Task: estimate the DFT (r2SCAN) result for Sc2NbZn6 [P6/mmm].
Answer: modulus of the niobium nuclear quadrupole coupling e²Qq/h 107 MHz, highest NQR transition frequency for Nb 17.9 MHz, Zn-site V_zz 5.75 ×10²¹ V/m², electric field gradient asymmetry η at the zinc nucleus 0.40, modulus of the zinc nuclear quadrupole coupling e²Qq/h 17.0 MHz and highest NQR transition frequency for Zn 4.94 MHz